r2SCAN+rVV10 run on SrMn2Sb2 (P-3m1) finished: effective mass of holes in the a–b plane = 0.31 m₀, m*_h,∥c = 1.4 m₀
r2SCAN+rVV10 with HSE06 band edges run on δ-NbN(100) deposited on cubic LaAlO3(110) (remark: this method failed a lab check: a barrier's change between two metals on one substrate) finished: n-type Schottky barrier = 0.700 eV, p-type Schottky barrier = 4.17 eV
HSE run on AgZn2Cl5 (Cmcm) finished: calculated VBM–CBM gap = 4.5 eV
r²SCAN run on Rh3IrGa4 (P4/mmm) finished: shear elastic modulus = 66.2 GPa, elastic modulus (E) = 180 GPa, Poisson ratio (ν) = 0.36, ρ = 11.9 g cm⁻³, bulk modulus (K) = 219 GPa, A_U = 0.31
r2SCAN+rVV10 run on Fm-3m HfB12(110) on Pm-3m BaZrO3(110) finished: shortest distance across the interface = 1.39 Å, interface dipole barrier = 1.48 eV
r²SCAN run on UO2Cl2 (Pnma), at 300 K finished: median v_g (heat carriers, highest-κ direction) = 1.6 km s⁻¹
r²SCAN run on Ba2SnOF6 (Cc) finished: maximum thickness-shear electromechanical coupling coefficient k² = 1.3 %, largest effective e_31 of a substrate-clamped film = 0.24 C/m², energy-harvesting figure of merit FOM_max = 0.68 GPa
r2SCAN+rVV10 with HSE06 band edges run on Ag2In2TeSe3 (C2), Se_Te defect, growth conditions giving the lowest defect formation energy finished: defect formation energy at the valence band maximum (q = 0) = -0.01 eV
r2SCAN+U run on double perovskite Sr2FeIrO6 (P2_1/c) finished: local magnetic moment on Fe = 3.93 μB, local magnetic moment on Ir = 0.94 μB
r2SCAN+U run on Ca3Mn2Si4O14 (C2/c) finished: mean Ca Bader volume = 12.3 Å³, mean Mn Bader volume = 8.1 Å³, mean Si Bader volume = 2.8 Å³, mean O Bader volume = 14.8 Å³
r²SCAN run on HfRh6In5 (Cmmm) finished: σ_abs/V for a small spherical nanoparticle in water at λ = 400–700 nm = 15 μm²/μm³, σ_abs/V for a small spherical nanoparticle in water at λ = 700–1350 nm = 5.8 μm²/μm³
HSE run on Cu4ZrTe4 (I-42m) finished: calculated direct band gap = 2.18 eV, calculated E_gap with SO coupling = 1.84 eV, calculated SOC-corrected minimum direct gap = 2.08 eV
r²SCAN run on BaSrCuGe3 (Fmmm) finished: 4p-projected electron count per Ge site in the occupied bands = 3.4, band center ε_4p − E_F of occupied Ge states = -2.62 eV
r²SCAN run on Ba2PdIrO6 (I4/m) finished: Ir–O nearest-neighbor distance = 1.94 Å, Pd–O nearest-neighbor distance = 2.03 Å, Ba–O nearest-neighbor distance = 2.76 Å
HSE run on I-42d ZnSnSb2(100) on I-42d CuAlTe2(001), fit 2 (remark: not checked against measurements) finished: E_v(ZnSnSb2) - E_v(CuAlTe2) = 0.32 eV, E_c(ZnSnSb2) - E_c(CuAlTe2) = -1.43 eV
r²SCAN run on ZrSi2 (P42/nmc), (102) surface finished: work function Φ = 4.6 eV [lab value: ZrSi2 (Cmcm): work function 3.9 eV]
HSE run on Ca2LaMoO6 (P-1) finished: calculated VBM–CBM gap = 1.7 eV
GGA-PBEsol run on In3BP4 (R3m), cell parameters taken from Ga3BP4 (remark: without LO-TO splitting) finished: ω_max(Γ) = 821 cm-1
r2SCAN shifted to the HSE06 gap run on Y3PO3 (C2/m) finished: calculated onset energy in excess of the band gap E_g = 0.24 eV, lowest photon energy with direct absorption coefficient α_dir ≥ 10 μm⁻¹ = 2.57 eV, 589 nm absorption coefficient due to k-conserving transitions = 0.00 per μm, limiting efficiency of a 0.5-micrometre-thick solar cell based on the direct absorption spectrum = 14.1 %
r2SCAN+rVV10 run on SnMo2O7 (C2/c) (remark: the magnetic order is undecided) finished: maximum local magnetic moment = 0.07 μB, magnetisation μ_0M = 0.02 T, magnitude of the spin polarisation of the Fermi-level density of states = 38 %, energetic preference for ferromagnetism over the lowest-lying alternative ordering = 1 meV per magnetic atom
r²SCAN run on NdCo2B2 (I4/mmm) finished: optical reflectivity R at 450 nm = 41 %, optical reflectivity R at 550 nm = 50 %, optical reflectivity R at 633 nm = 53 %, optical reflectivity R at 650 nm = 53 %
r2SCAN+U and HSE06 run on VOF2 (P1) finished: total (electronic + ionic) dielectric constant = 9
r²SCAN run on CsCuRuF6 (C2/c) finished: highest spin moment in any atom-centred sphere = 0.69 μB, splitting between spin-up and spin-down bands averaged over the top 1 eV of filled states = 0.045 eV, average spin splitting in the lowest 1 eV of unoccupied states = 0.016 eV, energy of the lowest competing magnetic order relative to the lowest altermagnetic order = 0.9 meV per magnetic atom
r2SCAN+rVV10 run on Au(100) grown on NdTe(100) finished: W_sep = 1.83 J m⁻², shortest distance across the interface = 2.86 Å, Φ(Au) − Φ(NdTe) = 2.06 eV